Calculated properties

a-(In2O3)0.695(ZnO)0.203(WO3)0.102
functional: r²SCAN+rVV10
remark: a learned potential made the glass; this method failed its lab check; its conductivities tend to be low
Allen–Feldman thermal conductivity κ_AF at 300 K: 0.752 W/mK
thermal diffusivity (300 K): 0.303 mm²/s

a-(Al2O3)0.613(HfO2)0.194(SiO2)0.194
functional: r²SCAN+rVV10
remark: a learned potential made the glass; this method failed its lab check; its conductivities tend to be low
Allen–Feldman thermal conductivity κ_AF at 300 K: 1.21 W/mK
thermal diffusivity (300 K): 0.498 mm²/s

a-B48C37H15 (at.%, 2.484 g/cc)
functional: r²SCAN+rVV10
remark: a learned potential made the glass; the glass is under strong stress; this method failed its lab check; its conductivities tend to be low
Allen–Feldman thermal conductivity κ_AF at 300 K: 1.68 W/mK
thermal diffusivity (300 K): 0.674 mm²/s

a-(ZrO2)0.528(Ta2O5)0.227(HfO2)0.16(SiO2)0.086
functional: r²SCAN+rVV10
remark: a learned potential made the glass; this method failed its lab check; its conductivities tend to be low
Allen–Feldman thermal conductivity κ_AF at 300 K: 0.805 W/mK
thermal diffusivity (300 K): 0.343 mm²/s

a-Si79H21 (at.%, 2.302 g/cc)
functional: r²SCAN+rVV10
remark: a learned potential made the glass; this method failed its lab check; its conductivities tend to be low
Allen–Feldman thermal conductivity κ_AF at 300 K: 0.640 W/mK
thermal diffusivity (300 K): 0.355 mm²/s

amorphous Si59P25Al16 oxide
functional: r²SCAN+rVV10
remark: a learned potential made the glass; this method failed its lab check; its conductivities tend to be low
Allen–Feldman thermal conductivity κ_AF at 300 K: 0.835 W/mK
thermal diffusivity (300 K): 0.492 mm²/s

a-Ge43Te17Se40
functional: r²SCAN+rVV10
remark: a learned potential made the glass; this method failed its lab check; its conductivities tend to be low
Allen–Feldman thermal conductivity κ_AF at 300 K: 0.162 W/mK
thermal diffusivity (300 K): 0.119 mm²/s

a-Si25C52H23 (at.%, 2.574 g/cc)
functional: r²SCAN+rVV10
remark: a learned potential made the glass; this method failed its lab check; its conductivities tend to be low
Allen–Feldman thermal conductivity κ_AF at 300 K: 1.08 W/mK
thermal diffusivity (300 K): 0.525 mm²/s

a-(SnO2)0.553(Ga2O3)0.147(ZnO)0.271(In2O3)0.029
functional: r²SCAN+rVV10
remark: a learned potential made the glass; this method failed its lab check; its conductivities tend to be low
Allen–Feldman thermal conductivity κ_AF at 300 K: 0.828 W/mK
thermal diffusivity (300 K): 0.324 mm²/s

a-(ZnO)0.622(SnO2)0.267(Ga2O3)0.111
functional: r²SCAN+rVV10
remark: a learned potential made the glass; this method failed its lab check; its conductivities tend to be low
Allen–Feldman thermal conductivity κ_AF at 300 K: 0.799 W/mK
thermal diffusivity (300 K): 0.305 mm²/s

amorphous Nb39Hf33Zr28 oxide
functional: r²SCAN+rVV10
remark: a learned potential made the glass; this method failed its lab check; its conductivities tend to be low
Allen–Feldman thermal conductivity κ_AF at 300 K: 0.864 W/mK
thermal diffusivity (300 K): 0.359 mm²/s

a-(In2O3)0.628(Ga2O3)0.142(ZnO)0.23
functional: r²SCAN+rVV10
remark: a learned potential made the glass; this method failed its lab check; its conductivities tend to be low
Allen–Feldman thermal conductivity κ_AF at 300 K: 0.815 W/mK
thermal diffusivity (300 K): 0.317 mm²/s